Calculated properties

| compound | symmetry | theory | remark | magnetic moment per formula unit [μB] |
|---|---|---|---|---|
| Ca2VSi2O8 | #100 | PBE+U | another spin order may be lower | 1.00 |
| Na12Li3CuMg4Mo12O48 | #148 | r2SCAN | - | 0.00 |
| niobium iridium tin antimonide (Nb2Ir2SnSb) | #115 | r2SCAN | - | 0.9 |
| thorium manganese aluminum silicide (ThMn2AlSi2) | #65 | r2SCAN | - | 0.00 |
| V-Pt-In compound V6PtIn | #200 | r2SCAN | - | 0.00 |
| LaCoRhPt3 | Imma | r²SCAN+rVV10 | not the ground state | 2.72 |
| Nd5Tl2Te2 | Cmce | r²SCAN+rVV10 | 4f moments left out | 2.92 |
| Sr2ZrRuO6 | P4/mmm | PBEsol | not the ground state | 1.42 |
| hafnium germanide (Hf2Ge) | #140 | r2SCAN | - | 0.00 |
| RaAg2GeS4 | I-42m | r2SCAN | - | 0.00 |
| KRuF2Cl2 | P4/mmm | mBEEF | another spin order may be lower | 1.00 |
| tungsten vanadium titanium carbide (WVTiC3) | #174 | HSE06 | another spin order may be lower | 2.52 |
| zirconium lead carbide (Zr7Pb2C6) | #166 | r2SCAN | - | 0.00 |
| RbY2SbS5 | #69 | r²SCAN+rVV10 | - | 0.00 |
| silver titanium vanadium fluoride (Ag6TiV2F18) | #1 | r2SCAN | another spin order may be lower | 2.00 |
| CrZr7(P2O7)8 | #2 | PBEsol | the magnetic order is undecided | 2.00 |
| TiSiO4 (titanium orthosilicate) | #82 | r2SCAN | - | 0.00 |
| ZnIn2SnSb4 | I-42m | HSE06 | - | 0.00 |
| lutetium magnesium telluride (Lu2MgTe4) | #227 | r²SCAN+rVV10 | - | 0.00 |
| GdNbO4 (gadolinium niobate) | #141 | r2SCAN | other calculations of this phase find no net moment | 7.00 |
| scandium bismuth telluride (Sc2BiTe) | #57 | PBEsol | - | 0.00 |
| sodium iron thallium oxide (NaFeTlO3) | #70 | PBE+U | - | 0.00 |
| V-Hf-Ga compound V3Hf4Ga | #47 | HSE06 | another spin order may be lower | 7.98 |
| chalcopyrite silver indium selenide | - | r²SCAN+rVV10 | - | 0.00 |
| Ba3CrTaO7 | I4mm | PBE+U | - | 0.00 |
| scandium zirconium nitride (ScZr2N3) | #186 | r2SCAN | - | 0.00 |
| barium indium rhodium fluoride (Ba8InRh7F40) | #2 | r2SCAN | - | 0.00 |
| CaTi(BO3)2 | P-31c | r2SCAN | - | 0.00 |
| molybdenum copper silicide (MoCuSi2) | #129 | r2SCAN | - | 0.00 |
| MgAl6O10 | Cm | r2SCAN | - | 0.00 |
| iron aluminum tin carbide (Fe6AlSnC2) | #139 | PBEsol | another spin order may be lower | 0.89 |
| Ca-Fe-In compound CaFe2In3 | #63 | r2SCAN | - | 0.00 |